First-principles data

MgSb4Te7 [P-3m1, no. 164] | DFT-HSE06 | calculated band gap 0.57 eV
Fr2TlCuI6 [Fm-3m, no. 225] | r2SCAN+rVV10 | shortest Cu–I distance 2.78 Å | shortest Tl–I distance 3.08 Å | shortest Fr–I distance 4.14 Å
Sr2MgPt3Sb4 [P-4m2] | DFT-r2SCAN | platinum 5d occupation number per atom 9.2 | band center ε_5d − EF of occupied Pt states -3.55 eV | antimony 5s occupation number per atom 1.7 | band center ε_5s − EF of occupied Sb states -9.90 eV | antimony 5p occupation number per atom 3.9 | band center ε_5p − EF of occupied Sb states -3.62 eV
Ni2In3 [P-3m1, no. 164] | DFT-r2SCAN | total e–ph coupling constant 0.16 | partial λ of the lowest three phonon branches relative to λ_tot 24 % | Tc 0.00 K | anisotropic Tc 0.00 K | phonon-enhanced Sommerfeld coefficient 4.3 mJ/(K² mol of formula units) | electronic density of states N(EF) for both spin directions 0.31 per eV per atom
Ca6IrPt [P-31c, no. 163] | DFT-r2SCAN | interband ε2 at 0.5 eV 62 | interband ε2 at 0.75 eV 35 | interband ε2 at 1 eV 32 | interband ε2 at 1.25 eV 23 | interband ε2 at 1.5 eV 15 | interband ε2 at 2 eV 7.9
RaTiSeO6 [P312, no. 149], 6 GPa | DFT-HSE06 | calculated band gap 3.38 eV
cubic GeTe [Fm-3m] | DFT-HSE06 | calculated band gap 0.72 eV [measured: GeTe (R3m): optical gap = 0.8 eV (crystalline, approximate absorption edge, probably Burstein-shifted above the true gap)]
ordered Zr0.75Ti0.25O2 [Ia-3, no. 206] | DFT-HSE06 (remark: without LO-TO splitting) | highest phonon wavenumber at q = 0 (without LO–TO splitting) 771 cm-1
Mg8Ni2In [C2/m] | DFT-r2SCAN | shortest Mg–Ni distance 2.62 Å | shortest Mg–In distance 2.92 Å
CsSc3Zr2N6 [P-3m1, no. 164] | DFT-PBEsol | formation energy from the elements -1.69 eV per atom
NbO2 [Pbca, no. 61] | DFT-r2SCAN | shortest Nb–O distance 2.02 Å
RbAuC2 [P42/mmc] | AM05 | formation energy from the elements 0.24 eV per atom